Pnma Ru2Si(010) on Fm-3m Au(111) by r2SCAN+rVV10 → work of separation 2.82 J/m2, minimum interfacial distance 2.52 Å, V_CPD -0.355 eV
mercury indium sulfide (space group Fd-3m) by r2SCAN + spin-orbit coupling (remark: The undoped crystal's own electrons and holes change the coefficient by 10 μV/K or more up to 10¹⁹ per cm³ at 900 K, and the second set's often at heavier doping and lower temperature too. Those values hang on the gap, and on giving electrons and holes the same relaxation time. r2SCAN usually makes a gap too narrow. HSE06 gives these bands a gap of 1.42 eV) → intrinsic electrical conductivity divided by the relaxation time at 600 K 0.0018 ×10¹⁸ per Ω m s, intrinsic electrical conductivity divided by the relaxation time at 900 K 0.060 ×10¹⁸ per Ω m s
Cr4Al13Ge4 (space group F-43m) by r²SCAN → principal EFG component Vzz at the Cr site -2.11 ×10²¹ V/m², asymmetry parameter η of the Cr EFG tensor 0.00, abs(CQ) for Cr 7.65 MHz, position of the highest-frequency peak in the chromium NQR spectrum 3.83 MHz, principal EFG component Vzz at the Ge site -17.7 ×10²¹ V/m², asymmetry parameter η of the Ge EFG tensor 0.00
Mn2Ir2Co2GaSi (space group P-4m2), +1.5% biaxial strain in the (001) plane, other dimensions held by PBEsol+DMFT → largest screened d-shell local moment in the paramagnetic phase 3.651 Bohr magnetons, largest instantaneous d-shell magnetic moment 3.797 Bohr magnetons
Ba2CuAu6Ge (space group R-3m) by r²SCAN → electronic density of states N(EF) with SO coupling 0.44 per eV per atom
YFeBC (space group P4/nmm) by r²SCAN → imaginary part of the interband dielectric function at 0.5 eV 31, imaginary part of the interband dielectric function at 0.75 eV 19, imaginary part of the interband dielectric function at 1 eV 18, imaginary part of the interband dielectric function at 1.25 eV 16, imaginary part of the interband dielectric function at 1.5 eV 13, imaginary part of the interband dielectric function at 2 eV 15
Y2TiSnO7 (space group Imma) by r²SCAN → principal EFG component Vzz at the Ti site 4.49 ×10²¹ V/m², asymmetry parameter η of the Ti EFG tensor 0.15, abs(CQ) for Ti 26.8 MHz, position of the highest-frequency peak in the titanium NQR spectrum 5.73 MHz, principal EFG component Vzz at the Sn site 9.50 ×10²¹ V/m², asymmetry parameter η of the Sn EFG tensor 0.08
HgZnS2 (space group P-4m2) by HSE06 + spin-orbit coupling → intrinsic thermopower at 900 K with a scattering rate proportional to the density of states -847 uV/K